Calculated properties

- LuAlTa2O8 (Cmmm): r2SCAN+rVV10 V/N 11.4 Å³/atom